| crystal | symmetry | theory | remark | unit cell volume (hexagonal axes) [Å³] | number of atoms in the cell |
|---|---|---|---|---|---|
| ScSb₂InO₆ | R3 | r2SCAN meta-GGA | doubtful | 458.6 | 30 |